DFT results

Q: What does r2SCAN+rVV10 give for BOF [Pca21] (no spin)?
A: The crystal density is 2.80 g/cc and the cohesion energy is 6.14 eV per atom.

Q: What does r2SCAN give for Pd2SrGe [P63/mmc, No. 194]?
A: The crystal density is 7.12 g/cc, the E_compound − E_competing phases is 42 meV/atom, the cohesion energy is 4.16 eV per atom and the electronic density of states at the Fermi level N(EF) is 0.49 per eV per atom.

Q: What does PBE give for LaLiGe [P-62m, No. 189]?
A: The crystal density is 5.06 g/cc, the E_compound − E_competing phases is -59 meV/atom, the cohesion energy is 3.88 eV per atom and the electronic density of states at the Fermi level N(EF) is 0.04 per eV per atom.

Q: What does PBE give for chalcopyrite AlLiTe2?
A: The crystal density is 3.92 g/cc, the E_compound − E_competing phases is -43 meV/atom and the cohesion energy is 3.19 eV per atom.

Q: What does r2SCAN give for La3Zn [Cmcm]?
A: The crystal density is 6.37 g/cc, the E_compound − E_competing phases is 25 meV/atom, the cohesion energy is 3.47 eV per atom and the electronic density of states at the Fermi level N(EF) is 1.02 per eV per atom.

Task: estimate the LDA result for Cu11V3Sb2 [P4mm, No. 99].
Answer: crystal density 9.15 g/cc and electronic density of states at the Fermi level N(EF) 0.36 per eV per atom

Task: estimate the r2SCAN result for B4O5F2 [Pna21, No. 33].
Answer: crystal density 2.87 g/cc, E_compound − E_competing phases 36 meV/atom and cohesion energy 6.32 eV per atom

Q: What does r2SCAN+rVV10 give for ZnHg3Se4 [I-42m, No. 121]?
A: The crystal density is 7.51 g/cc, the E_compound − E_competing phases is 24 meV/atom and the cohesion energy is 2.21 eV per atom.

Task: estimate the r2SCAN+rVV10 result for SnS [Pmn21, No. 31].
Answer: crystal density 4.71 g/cc, E_compound − E_competing phases 53 meV/atom and cohesion energy 3.74 eV per atom
Experiment gives SnS (Pnma) a cohesive energy of 682 kJ/mol (heats of formation). Experiment gives SnS (orthorhombic, Pnma) a density of 5.08 g/cm³.

Q: What does r2SCAN give for MgAgO2 [P63/mmc, No. 194]?
A: The crystal density is 5.54 g/cc, the cohesion energy is 3.94 eV per atom and the electronic density of states at the Fermi level N(EF) is 0.611 per eV per atom.

Q: What does r2SCAN+rVV10 give for SrCs2Cl4 [Pbam, No. 55]?
A: The crystal density is 3.18 g/cc, the E_compound − E_competing phases is 33 meV/atom and the cohesion energy is 3.82 eV per atom.

Task: estimate the r2SCAN result for Mn2LaSiP [I4mm, No. 107].
Answer: crystal density 5.70 g/cc, cohesion energy 4.51 eV per atom and electronic density of states at the Fermi level N(EF) 0.418 per eV per atom

Task: estimate the r2SCAN result for Heusler YPd2Pb [Fm-3m].
Answer: crystal density 10.55 g/cc, E_compound − E_competing phases 11 meV/atom, cohesion energy 4.53 eV per atom and electronic density of states at the Fermi level N(EF) 0.46 per eV per atom

Task: estimate the r2SCAN result for IrTi2 [I4/mmm, No. 139].
Answer: crystal density 10.46 g/cc, E_compound − E_competing phases -38 meV/atom, cohesion energy 6.28 eV per atom and electronic density of states at the Fermi level N(EF) 0.38 per eV per atom

Task: estimate the r2SCAN+rVV10 result for NaRbSO4 [I-4, No. 82].
Answer: crystal density 2.88 g/cc and cohesion energy 4.33 eV per atom

Task: estimate the r2SCAN result for YbScS2 [R-3m].
Answer: crystal density 6.08 g/cc, cohesion energy 5.28 eV per atom and electronic density of states at the Fermi level N(EF) 0.44 per eV per atom

Q: What does r2SCAN give for Cu3Rh2Sr [P6/mmm, No. 191]?
A: The crystal density is 8.26 g/cc, the cohesion energy is 4.21 eV per atom and the electronic density of states at the Fermi level N(EF) is 0.634 per eV per atom.

Q: What does r2SCAN+rVV10 give for Sc3MgN [Pm-3m]?
A: The crystal density is 3.15 g/cc, the cohesion energy is 4.78 eV per atom and the electronic density of states at the Fermi level N(EF) is 0.78 per eV per atom.

Q: What does r2SCAN give for CuSrSi [P-6m2, No. 187]?
A: The crystal density is 4.39 g/cc, the cohesion energy is 3.83 eV per atom and the electronic density of states at the Fermi level N(EF) is 0.50 per eV per atom.

Task: estimate the r2SCAN+U result for MnCuAgLiO4 [Pm, No. 6].
Answer: crystal density 5.77 g/cc

Q: What does r2SCAN give for BeCN2 [Cmc21, No. 36]?
A: The crystal density is 2.16 g/cc, the E_compound − E_competing phases is 65 meV/atom and the cohesion energy is 5.77 eV per atom.

Q: What does r2SCAN+rVV10 give for PtSi2O6 [C2/m]?
A: The crystal density is 5.21 g/cc, the E_compound − E_competing phases is 108 meV/atom and the cohesion energy is 5.80 eV per atom.

Q: What does r2SCAN give for Co2MnVAs2 [I-42d, No. 122]?
A: The crystal density is 7.40 g/cc, the E_compound − E_competing phases is 13 meV/atom, the cohesion energy is 4.23 eV per atom and the electronic density of states at the Fermi level N(EF) is 0.42 per eV per atom.

Q: What does r2SCAN give for LiNi2Al4 [R-3m]?
A: The crystal density is 4.08 g/cc, the E_compound − E_competing phases is 25 meV/atom, the cohesion energy is 4.10 eV per atom and the electronic density of states at the Fermi level N(EF) is 0.34 per eV per atom.